Calculated properties

DFT-r2SCAN predicts that Tb3WO6(BO3) [P6_3, #173] (remark: 4f moments left out) has a net spin moment of 0.00 μ_B/atom.
DFT-r2SCAN gives CuBS2(100) surface [P2_1, #4] (terminated by S over Cu, from the bulk band edges) a surface ionisation energy of 5.50 eV.
DFT-r2SCAN gives Ba5HfN4F2 [Amm2, #38] a powder SHG coefficient of 31.3 pm/V, a maximum SHG coefficient d for parallel pump and harmonic polarizations of 52.8 pm/V and a Miller δ of 0.368 pm/V.
r2SCAN+rVV10 gives Pb3SnTe4 [P4/mmm, #123] a Pugh's ratio B/G of 1.58, a vl of 3.28 km/s, a shear wave velocity of 1.92 km/s, an average speed of sound of 2.13 km/s, a Debye temperature of 196 K and a glass limit of κ_lat of 0.38 W/(m K).
r2SCAN with HSE06 band edges predicts that a native Ti interstitial in pyrochlore Tm2Ti2O7 (remark: 4f levels left out) has an ε(4+/3+) − Ev of 3.18 eV, an Ec − ε(4+/3+) of 1.23 eV, an ε(3+/2+) − Ev of 3.32 eV, an Ec − ε(3+/2+) of 1.09 eV, an ε(3-/4-) − Ev of 3.63 eV and an Ec − ε(3-/4-) of 0.78 eV.
HSE06+SOC predicts that YPS [Pnma, #62] has a σaa/τ at zero doping and T = 600 K of 0.0063 ×10¹⁸ per Ω m s, a σaa/τ at zero doping and T = 900 K of 0.19 ×10¹⁸ per Ω m s, an intrinsic b-axis conductivity normalised by the relaxation time τ at 600 K of 0.0018 ×10¹⁸ per Ω m s, an intrinsic b-axis conductivity normalised by the relaxation time τ at 900 K of 0.053 ×10¹⁸ per Ω m s, an intrinsic c-axis conductivity per unit relaxation time (σc/τ) at T = 600 K of 0.00038 ×10¹⁸ per Ω m s and an intrinsic c-axis conductivity per unit relaxation time (σc/τ) at T = 900 K of 0.011 ×10¹⁸ per Ω m s.
In experiments on Ni2MnSn (Fm-3m), the saturation moment per atom is 1.01 μB (L21). DFT (LDA) gives Heusler Ni2MnSn [Fm-3m] a net spin moment of 0.94 μ_B/atom.
DFT-r2SCAN predicts that Y2MgIrO6 [P2_1/c, #14] has a stiffness matrix element C44 of 92.7 GPa, a stiffness matrix element C55 of 54.1 GPa, a stiffness matrix element C66 of 95.2 GPa, a stiffness matrix element C15 of -5.7 GPa, a stiffness matrix element C25 of -4.3 GPa and a stiffness matrix element C35 of 19.6 GPa.
DFT-r2SCAN predicts that alpha-NbO(PO4) (T = 600 K) has a cutoff frequency for 50% of the phonon heat transport of 99 cm^-1 and a cutoff frequency for 90% of the phonon heat transport of 789 cm^-1.
r2SCAN+rVV10 predicts that La4SnBi2Se [P2/m, #10] has an unscreened Drude plasma energy of 1.49 eV, a lowest bare plasma energy over all polarisations of 1.39 eV, a lowest plasmon energy of 11.89 eV, an αs (opaque sample) of 62 %, a visible transmittance T_vis at a film thickness of 10 nm of 42 % and a spectral width of the hyperbolic regime of 0.00 eV.
r2SCAN+rVV10 gives C16H8Cl2N6NiO4 [P-1, #2] a stiffness matrix element C11 of 37.2 GPa, a stiffness matrix element C12 of 15.0 GPa, a stiffness matrix element C13 of 16.0 GPa, a stiffness matrix element C22 of 36.9 GPa, a stiffness matrix element C23 of 20.3 GPa and a stiffness matrix element C33 of 193 GPa.
DFT-r2SCAN predicts that Ga7Sn [I4/mmm, #139] has a Ga 4s partial density of states at the Fermi level per eV per Ga atom of 0.11, a Ga 4p partial density of states at the Fermi level per eV per Ga atom of 0.25, a Sn 5s partial density of states at the Fermi level per eV per Sn atom of 0.088 and a Sn 5p partial density of states at the Fermi level per eV per Sn atom of 0.31.